DFT results

1. InGaAlAs3 in Cm: PBE+D3 cell volume V 609.5 Å³, number of formula units Z 4, volume per atom 25.40 Å³
2. Bi2Zr2O7 in Fd-3m: r²SCAN cell volume V (Z = 8) 1233 Å³
3. KZrF5 in Immm: GGA-PBEsol cell volume V 283.4 Å³, number of formula units Z 2
4. La3ZnN in Pnma: r2SCAN+rVV10 cell volume V (20 atoms) 509.8 Å³
5. Te2Br in P-1: rev-vdW-DF2 cell volume V 209.6 Å³, number of formula units Z 2
6. NbNCl in P21/m: r2SCAN+rVV10 cell volume V 208.7 Å³, number of atoms in the cell 12
7. LiCaAlAs2 in Pmmm: PBE+D4 cell volume V (Z = 1) 129.4 Å³
8. TiZrO4 in Pc: MACE-MPA-0 (machine-learned potential) cell volume V 136.5 Å³, number of atoms in the cell 12